{"compound": "W58Al21Zr21 metallic glass", "method": "r²SCAN", "remark": "a learned potential made the glass; not converged", "thermopower at 300 K [μV/K]": 2.1}
{"compound": "W48Zr38Al14 metallic glass", "method": "r²SCAN", "remark": "a learned potential made the glass; not converged", "thermopower at 300 K [μV/K]": 2.5}
{"compound": "W59Cu29Al12 metallic glass", "method": "r²SCAN", "remark": "a learned potential made the glass; some cells are partly ordered; not converged", "thermopower at 300 K [μV/K]": -0.4}
{"compound": "amorphous Zr50N31Al19", "method": "r²SCAN", "remark": "a learned potential made the glass; not converged", "thermopower at 300 K [μV/K]": 0.7}
{"compound": "amorphous W60Si40", "method": "r²SCAN", "remark": "a learned potential made the glass; not converged", "thermopower at 300 K [μV/K]": -1.3}
{"compound": "amorphous Cu62Y38", "method": "r²SCAN", "remark": "a learned potential made the glass; not converged", "thermopower at 300 K [μV/K]": 3.1}
{"compound": "Ta50Y50 metallic glass", "method": "r²SCAN", "remark": "a learned potential made the glass; not converged", "thermopower at 300 K [μV/K]": 2.5}